Computed values

formula; space group; functional; lowest Γ-point optical phonon frequency from a machine-learned potential (negative if imaginary) [cm-1]; MLIP highest zone-center phonon frequency without the non-analytical correction [cm-1]; lowest vibrational wavenumber among modes that double the unit cell (machine-learned force field, negative when imaginary) [cm-1]; most negative phonon frequency (MLIP, 0 if no imaginary modes) [cm-1]; highest phonon frequency from a machine-learned interatomic potential [cm-1]; mean phonon frequency ⟨ω⟩ (MLIP) [cm-1]
LaCuSiTe4; P4/nbm; PET-MAD, harmonic, on a structure that the potential relaxed and DFT didn't; 44; 364; 26; 0; 367; 132